DFT results

[r2SCAN+rVV10] Ag₂TeS in Cmc2₁: F_vib(50 K) = 20 meV/atom, F_vib(100 K) = 12 meV/atom, F_vib(200 K) = -18 meV/atom, F_vib(298 K) = -59 meV/atom, F_vib(600 K) = -230 meV/atom, F_vib(1000 K) = -516 meV/atom
[r2SCAN] V₅S₆ (vanadium sulfide) in P3̄1c: F_vib(50 K) = 46 meV/atom, F_vib(100 K) = 44 meV/atom, F_vib(200 K) = 33 meV/atom, F_vib(298 K) = 13 meV/atom, F_vib(600 K) = -90 meV/atom, F_vib(1000 K) = -285 meV/atom
[r2SCAN] C15 PrNi₂: F_vib(50 K) = 25 meV/atom, F_vib(100 K) = 20 meV/atom, F_vib(200 K) = -2 meV/atom, F_vib(298 K) = -36 meV/atom, F_vib(600 K) = -183 meV/atom, F_vib(1000 K) = -438 meV/atom
[r2SCAN+rVV10] Sr2AuAs in Fm-3m: F_vib(50 K) = 16 meV/atom, F_vib(100 K) = 7 meV/atom, F_vib(200 K) = -24 meV/atom, F_vib(298 K) = -68 meV/atom, F_vib(600 K) = -246 meV/atom, F_vib(1000 K) = -543 meV/atom